* ZrRu3B in Pm-3m: r²SCAN absorption cross section per unit volume of a small sphere in water from 400 to 700 nm 4.7 μm²/μm³, absorption cross section per unit volume of a small sphere in water from 700 to 1350 nm 6.3 μm²/μm³
* CsNa2BO3 in Pmmn, holes: HSE06+SOC thermopower S with 1e+18 carriers/cm³ at 600 K 805 uV/K, thermopower S with 1e+19 carriers/cm³ at 600 K 606 uV/K, thermopower S with 1e+20 carriers/cm³ at 600 K 408 uV/K, thermopower S with 1e+21 carriers/cm³ at 600 K 211 uV/K
* Ca15Ge8O32Si in P1, #1: r²SCAN B0 88 GPa
* wurtzite AlN in P63mc, C on N's site next to a vacancy of Al: PBE0 (remark: C_N–v_Al(+2) can rearrange into a lower defect; C_N–v_Al(+2) may not be converged; C_N–v_Al can rearrange into a lower defect) E(2+/2−) - E_VBM 3.01 eV
* CoCu in P4/nmm, at 10 GPa: r²SCAN crystal density 9.520 g cm⁻³, mean NN distance 2.436 Å, d_min(Cu–any atom) 2.474 Å
* monoclinic AlNbO4 in C2/m, #12, O-site vacancy, 4i position, fractional coordinates 0.14, 0, 0.03: HSE06 (remark: further charges may be stable) E(2+/+) - E_VBM 3.99 eV, E_CBM - E(2+/+) 1.13 eV, E(+/0) - E_VBM 4.22 eV, donor ionization energy (+/0) 0.89 eV, acceptor ionization energy (0/−) 4.69 eV, E_CBM - E(0/−) 0.42 eV
* C49 HfSi2 in Cmcm, (010) surface, ending in Si over Hf: r²SCAN electron work function 4.25 eV [experimental value: HfSi2 (Cmcm): work function 4.51 eV (298 K)]
* ordered K0.5Li0.5F in P4/nmm, #129: the RPA on formation and cohesion (on r²SCAN's orbitals) E_f (RPA) -3.036 eV per atom